First-principles data

formula, space group, theory, remark, net moment [μB per atom]
Ce2H2Sn, I4/mmm, r2SCAN meta-GGA, -, 0.0
dicalcium silicate (Ca2SiO4), Fd-3m, r2SCAN meta-GGA, -, 0.0
Al3CuHf2, P63/mmc, r2SCAN meta-GGA, -, 0.2
Ni2RhSe6, C2/m, r²SCAN+rVV10, -, 0.0
aluminum antimonate (AlSbO4), P-421m, r2SCAN meta-GGA, -, 0.0
Er2SeTe, R3m, r²SCAN+rVV10, 4f moments left out, 0.0
Br6RbTi2, C2/m, r²SCAN+U+rVV10, -, 0.3
K3PuNb2O9, P-3m1, r2SCAN meta-GGA, -, 0.0
IrSnTm, P-62m, r2SCAN meta-GGA, 4f moments left out, 0.0
RaSn2, P-3m1, r2SCAN meta-GGA, -, 0.0
Ruddlesden–Popper bilayer strontium ruthenate, I4/mmm, r2SCAN meta-GGA, the magnetic order is undecided, 0.3
full-Heusler MnRh2Si, -, r2SCAN meta-GGA, -, 1.2